DFT results

Calculations on Fe substituting for Rh in YbRh2Si2 in I4/mmm (1 in 10) with r2SCAN+rVV10 yield a substitution energy of 1.70 eV.

With r2SCAN+rVV10+SOC, we obtain for the point defect Sn_Bi in BiInCs2I6 in No. 148 (1 out of 4) (remark: doubtful: it includes the strain energy of another functional's geometry) a substitution energy of -0.62 eV.